Q: What does r²SCAN give for vanadium nickel silicide (VNiSi) in Pnma?
A: The net moment is 0.00 μB/atom.

Q: What does revTPSS give for orthorhombic chromium monoboride?
A: The net moment is 0.00 μB/atom.

Q: What does r²SCAN give for the Zr-Mn-Ga compound ZrMn4Ga8 in I4/mmm?
A: The net moment is 0.79 μB/atom.

Task: estimate the r²SCAN result for the Hf-Co-Ir compound Hf6CoIr5 in P2/m.
Answer: net moment 0.00 μB/atom